Simulation summary

[DFT-r2SCAN] monoclinic CoFe2Se4 (C2/m): nearest neighbours (Fe–Se) = 2.42 Å, nearest neighbours (Co–Se) = 2.50 Å
[DFT-r2SCAN] orthorhombic MoCr2B4 (Immm): nearest neighbours (B–B) = 1.77 Å, nearest neighbours (Cr–B) = 2.18 Å, nearest neighbours (Mo–B) = 2.35 Å
[r2SCAN+U] triclinic SrCa2CuF8 (P-1): nearest neighbours (Cu–F) = 1.89 Å, nearest neighbours (Ca–F) = 2.24 Å, nearest neighbours (Sr–F) = 2.38 Å
[r2SCAN+rVV10] tetragonal Sr2Sc2Sb2S (I4/mmm): nearest neighbours (Sc–S) = 2.43 Å, nearest neighbours (Sr–S) = 2.92 Å, nearest neighbours (Sc–Sb) = 3.20 Å
[DFT-r2SCAN] hexagonal Y4GeN3 (P6_3/mmc): nearest neighbours (Y–N) = 2.37 Å, nearest neighbours (Y–Ge) = 3.04 Å
[DFT-r2SCAN] cubic Zr6Cu16Al7 (Fm-3m): nearest neighbours (Cu–Al) = 2.42 Å, nearest neighbours (Zr–Cu) = 2.88 Å
[r2SCAN+rVV10] orthorhombic C2H2K2N8O5 (Pnna): nearest neighbours (O–H) = 0.98 Å, nearest neighbours (O–N) = 1.25 Å, nearest neighbours (N–N) = 1.28 Å, nearest neighbours (C–N) = 1.34 Å, nearest neighbours (K–O) = 2.70 Å
[r2SCAN+rVV10] cubic Cs3Sn4Cl12 (Im-3m): nearest neighbours (Sn–Cl) = 2.71 Å, nearest neighbours (Cs–Cl) = 3.75 Å